DFT results

We ran dielectric-dependent PBE0 on the GaN/a-Ti₀.₉Y₀.₁O₁.₉₅ interface (remark: a learned potential made the glass) and found that its calculated band gap of the dielectric is 4.659 eV. We ran dielectric-dependent PBE0 on the single-layer MoTe₂/a-Ca₀.₆Al₀.₄O₁.₂ interface (remark: a learned potential made the glass; this method failed its lab check) and found that its calculated band gap of the dielectric is 5.993 eV. We ran dielectric-dependent PBE0 on the GaN/a-Sr₀.₈Mg₀.₂O interface (remark: a learned potential made the glass) and found that its calculated band gap of the dielectric is 4.58 eV. We ran dielectric-dependent PBE0 on the 4H-SiC/a-Ti₀.₉Mg₀.₁O₁.₉ interface (remark: a learned potential made the glass) and found that its calculated band gap of the dielectric is 4.649 eV. We ran dielectric-dependent PBE0 on the single-layer WSe₂/a-Hf₀.₉Al₀.₁O₁.₉₅ interface (remark: a learned potential made the glass; this method failed its lab check) and found that its calculated band gap of the dielectric is 6.067 eV. We ran dielectric-dependent PBE0 on the GaN/a-Al₀.₉Er₀.₁O₁.₅ interface (remark: a learned potential made the glass; 4f levels left out) and found that its calculated band gap of the dielectric is 7.152 eV. When the GaN/a-HfTiO₄ interface is calculated with dielectric-dependent PBE0 (remark: a learned potential made the glass), the calculated band gap of the dielectric is 5.13 eV.